DFT results

CoPd3 (P4/mmm), (110) surface, 3.8 Å film / r2SCAN / mean nearest-neighbour (NN) spacing: 2.544 angstrom / film thickness measured between the outermost atomic centers: 1.926 angstrom / shortest interatomic contact: 2.507 angstrom
(110) tetragonal CoPt₅ surface (No. 123), 7.7-Å-thick slab / PBEsol / mean nearest-neighbour (NN) spacing: 2.615 angstrom / film thickness measured between the outermost atomic centers: 5.771 angstrom / shortest interatomic contact: 2.496 angstrom
Sc₂CuS, thin (110)-oriented layer, thickness ≈ 10 Å, indices referred to the ordered cell, Al substituted for the outermost Sc / PBEsol / mean nearest-neighbour (NN) spacing: 2.466 angstrom / thickness between the outermost atoms: 9.407 angstrom / distance from a substituted site to the nearest host atom in the film: 2.370 angstrom
(100) tetragonal Ga₃Al₂As₅ surface (No. 119), 8.0-Å-thick slab / r2SCAN / mean nearest-neighbour (NN) spacing: 2.433 angstrom / film thickness measured between the outermost atomic centers: 6.541 angstrom / shortest interatomic contact: 2.418 angstrom
(101̄0) hexagonal Zr₂CoGa₃ surface (No. 194), 9.0-Å-thick slab / r2SCAN / mean nearest-neighbour (NN) spacing: 2.655 angstrom / film thickness measured between the outermost atomic centers: 7.799 angstrom / shortest interatomic contact: 2.493 angstrom
rhombohedral CoNi₄ (No. 166), +2.4% [0001] uniaxial strain, lateral dimensions fixed / PBEsol / mean nearest-neighbour (NN) spacing: 2.446 angstrom / minimum first-shell distance around Co: 2.446 angstrom / maximum distance from Co to its first-shell neighbors: 2.475 angstrom
(010) monoclinic Ba₂ThAg₂Se₅ surface (No. 12), 4.3-Å-thick slab / HSE06 / mean nearest-neighbour (NN) spacing: 2.695 angstrom / film thickness measured between the outermost atomic centers: 5.323 angstrom / shortest interatomic contact: 2.532 angstrom
hexagonal MoSeTe (No. 186), two-dimensional (2D) nanosheet, 1L / rev-vdW-DF2 / mean nearest-neighbour (NN) spacing: 2.608 angstrom / thickness between the outermost atoms: 3.493 angstrom / cell length a: 3.415 angstrom
(100) tetragonal YMn₂B₂ surface (No. 139), 6.9-Å-thick slab / PBEsol / mean nearest-neighbour (NN) spacing: 2.113 angstrom / film thickness measured between the outermost atomic centers: 5.358 angstrom / shortest interatomic contact: 1.705 angstrom
(110) tetragonal WIr surface (No. 123), 7.8-Å-thick slab / r2SCAN / mean nearest-neighbour (NN) spacing: 2.654 angstrom / film thickness measured between the outermost atomic centers: 5.680 angstrom / shortest interatomic contact: 2.635 angstrom
(101̄0) hexagonal Ca₃Bi₂Sb surface (No. 193), 14.3-Å-thick slab / r2SCAN / mean nearest-neighbour (NN) spacing: 3.202 angstrom / film thickness measured between the outermost atomic centers: 12.78 angstrom / shortest interatomic contact: 3.081 angstrom
InSb3SeTe5 (R3m), on the lattice of BiSb3SeTe5 / r²SCAN+D3(BJ) / mean nearest-neighbour (NN) spacing: 2.986 angstrom / mean distance d_avg of the 6 nearest atoms from the In site: 2.940 angstrom
CsCl-type CoSi, [001]–[110] shear strain: +4.5% / r2SCAN / mean nearest-neighbour (NN) spacing: 2.342 angstrom / minimum first-shell distance around Co: 2.342 angstrom / maximum distance from Co to its first-shell neighbors: 2.444 angstrom
CaFe2Al3 (P4/mmm), +2.25% shear strain between [110] and [001] / r2SCAN / mean nearest-neighbour (NN) spacing: 2.638 angstrom / minimum first-shell distance around Ca: 3.108 angstrom / maximum distance from Ca to its first-shell neighbors: 3.253 angstrom
cubic YCu₄Al (No. 216), with the lattice vectors of ScCu₄Al / r2SCAN / mean nearest-neighbour (NN) spacing: 2.564 angstrom / mean distance d_avg of the 16 nearest atoms from the Y site: 2.891 angstrom
AuPbAs (P3m1), on the lattice of AuSbAs / r2SCAN / mean nearest-neighbour (NN) spacing: 2.665 angstrom / mean distance d_avg of the 6 nearest atoms from the Pb site: 2.949 angstrom
CaPbP2O8 (C2/c), on the lattice of CaGeP2O8 / PBEsol / mean nearest-neighbour (NN) spacing: 1.639 angstrom / mean distance d_avg of the 6 nearest atoms from the Pb site: 2.125 angstrom
tetragonal HfGeTe (No. 129), with the lattice vectors of HfGeSe / PBEsol / mean nearest-neighbour (NN) spacing: 2.714 angstrom / mean distance d_avg of the 5 nearest atoms from the Te site: 2.851 angstrom
(101) tetragonal V₃Cr₂Ru surface (No. 123), 5.5-Å-thick slab / r2SCAN / mean nearest-neighbour (NN) spacing: 2.358 angstrom / film thickness measured between the outermost atomic centers: 4.224 angstrom / shortest interatomic contact: 2.333 angstrom
cubic Fe₁₂NiPd₃ (No. 221), with the lattice vectors of Fe₁₂Co₃Ni / r2SCAN / mean nearest-neighbour (NN) spacing: 2.434 angstrom / mean distance d_avg of the 8 nearest atoms from the Pd site: 2.479 angstrom
(001) orthorhombic LaRhIn₂ surface (No. 63), 11.9-Å-thick slab / r2SCAN / mean nearest-neighbour (NN) spacing: 2.728 angstrom / film thickness measured between the outermost atomic centers: 10.98 angstrom / shortest interatomic contact: 2.654 angstrom
monoclinic WMoS₃Se (No. 10), two-dimensional (2D) nanosheet, N = 2 layers / HSE06+D3 / mean nearest-neighbour (NN) spacing: 2.406 angstrom / thickness between the outermost atoms: 9.624 angstrom / mean layer spacing: 6.462 angstrom
(101) tetragonal Co₄NiAl₅ surface (No. 123), 11.0-Å-thick slab / PBEsol / mean nearest-neighbour (NN) spacing: 2.419 angstrom / film thickness measured between the outermost atomic centers: 10.49 angstrom / shortest interatomic contact: 2.377 angstrom
trigonal RuI₃ (No. 162), two-dimensional (2D) nanosheet, N = 2 layers / r²SCAN+D3(BJ) / mean nearest-neighbour (NN) spacing: 2.679 angstrom / thickness between the outermost atoms: 9.599 angstrom / mean layer spacing: 6.541 angstrom